According to DFT (LDA), rock-salt AlSb (Fm-3m) has a unit cell volume of 181.0 Å³, a number of formula units Z of 4 and a volume per atom of 22.62 Å³.
At the PET-OMAD-S (machine-learned potential) level, CuV<sub>5</sub> (#123) shows a unit cell volume of 76.63 Å³ and a number of atoms in the cell of 6.